Simulation summary

crystal	space group	theory	remark	result
ZrZn contact to AlGaN2(0001)	-	r2SCAN with HSE06 band edges	this method failed its lab check	Schottky barrier height for electrons 1.26 eV; Schottky barrier height for holes 2.93 eV
orthorhombic Bi2O2S(011) on tetragonal BaTiO3(100)	-	r2SCAN+rVV10	-	interface separation energy 1.13 J m⁻²; closest atomic contact across the interface 1.89 Å; dipole-induced potential shift at the interface -1.51 eV
rhombohedral Rb3H6TeO6Cl3	R-3c	r²SCAN	-	phonon frequency ω of the mode with the highest Raman intensity 628 cm-1; area fraction of the most intense Raman line in per cent 28; Raman scattering efficiency of the most intense mode 91 ×10⁻⁹ per cm per sr; total Raman efficiency S_tot 330 ×10⁻⁹ per cm per sr; average high-frequency dielectric constant ε_∞ 2.42
monoclinic YMg9Cu3	C2/m	r²SCAN	-	formation energy from the elements -0.06 eV atom⁻¹
ScCuSi	Pnma	r²SCAN	-	shear modulus G 68 GPa; Young's modulus E 173 GPa
rhombohedral LaAlO3	R-3c	r²SCAN	-	sum of the elastic compliance constants s11 and s12 at 0 K 2.23 1/TPa; s13(0 K) -0.49 1/TPa; s33(0 K) 2.61 1/TPa
Y2PdTe	R3m	r2SCAN+rVV10	-	N(E_F) with SOC 0.32 per eV per atom
trigonal KTlPaCl6	P-31c	r2SCAN+rVV10	-	energy above the ground-state hull 33 meV atom⁻¹; E_coh per atom 4.06 eV atom⁻¹; density ρ 3.73 g cm⁻³; DFT+SOC formation energy -2.038 eV atom⁻¹